Computed values

[DFT-r2SCAN] MgZnS2(112) surface (P-4m2, tetragonal), outermost layer MgZnS2, subsurface MgZnS2: surface energy = 0.60 J/m²
[r2SCAN+rVV10] C10H19Cl2N5O2 (P21, monoclinic): mean Bader basin volume (C) = 8.0 Å³, mean Bader basin volume (H) = 4.9 Å³, mean Bader basin volume (O) = 18.2 Å³, mean Bader basin volume (N) = 14.0 Å³, mean Bader basin volume (Cl) = 34.4 Å³
[r2SCAN+rVV10] NaGdTe2 (R-3m, rhombohedral): volume = 31.6 Å³ per atom
[DFT-r2SCAN] LiNbRu2(221) surface (Fm-3m, cubic): surface energy = 2.28 J/m²
[r2SCAN+rVV10 shifted to the HSE06 gap] mercuric sulfide (HgS) (Fddd, orthorhombic): refractive index at 589 nm (along a) = 2.80, refractive index at 589 nm (along b) = 2.26, refractive index at 589 nm (along c) = 2.40 [expt.: HgS (cinnabar, P3121): refractive index = 2.91 (single crystal, at 589 nm, in the basal plane), refractive index = 3.146 (at 671 nm, along c, natural mineral)]
[DFT-r2SCAN] Ca2NiRh4As3 (P-4m2, tetragonal) (remark: metallic, and in good metals electrons carry most of the heat): bulk over shear modulus = 3.23, longitudinal sound speed = 5.08 km/s, transverse sound speed = 2.38 km/s, mean sound speed = 2.68 km/s, Debye temperature = 308 K, minimum lattice thermal conductivity = 0.82 W/(m K)
[DFT-r2SCAN] AgAuS4 (P2/c): nearest neighbours (S–S) = 2.06 Å, nearest neighbours (Au–S) = 2.39 Å, nearest neighbours (Ag–S) = 2.55 Å
[DFT-r2SCAN] Pd5BiSe (P4/mmm, tetragonal): absorption of a small sphere in water (400 to 700 nm) = 16 μm²/μm³, absorption of a small sphere in water (700 to 1350 nm) = 4.7 μm²/μm³
[r2SCAN+rVV10 with HSE06 band edges] Fe (110) on top of ZnF2 (101), fit 3 (remark: this method failed a lab check: a barrier's change between two metals on one substrate): electron barrier = 1.71 eV, hole barrier = 4.45 eV
[DFT-r2SCAN] Ta2O5 (Pmmn), at 300 K: median free path (heat carriers) = 16 nm, median speed (heat carriers) = 4.1 km/s, median lifetime (heat carriers) = 4.1 ps
[HISS] Si2CN4 (Aea2, orthorhombic), under uniaxial strain of +2.4% in the [100] direction, other dimensions fixed: calculated band gap = 6.49 eV
[DFT-r2SCAN] FePt3Al (C2/c): states at Fermi level with spin-orbit coupling = 0.42 per eV per atom, cohesive energy with spin-orbit coupling = 5.33 eV/atom